Within DFT-r2SCAN, Li2SrAsH in Cmcm is found to have a volume of the unit cell (20 atoms) of 346.1 Å³.
Within optPBE-vdW, C4N5Se3 in P-1 is found to have a volume of the unit cell of 371.1 Å³, a number of atoms in the cell of 24 and a volume per atom of 15.46 Å³.
Within r²SCAN+rVV10, Sr6P2NBr3 in C2/m is found to have a volume of the unit cell of 694.8 Å³, a number of atoms in the cell of 24 and a volume per atom of 28.95 Å³.
Within r²SCAN+D4+SOC, Ag5Cu in Pmmm is found to have a volume of the unit cell (Z = 1) of 96.66 Å³.
ordered Pt2Ge0.2Si0.8 in C2/m was studied in SevenNet-l3i5 (machine-learned potential), where its volume of the unit cell equals 484.6 Å³ and its number of atoms in the cell equals 30.
Y6NbSe12 in R-3 was studied in DFT-PBEsol, where its volume of the unit cell (hexagonal axes) equals 1465 Å³ and its number of formula units Z equals 3.
Within TM, HfNi4Li in F-43m is found to have a volume of the unit cell (24 atoms) of 296.7 Å³.
MgZrTa2O8 in Cm was studied in SevenNet-0+D3(BJ) (machine-learned potential), where its volume of the unit cell (Z = 2) equals 304.6 Å³.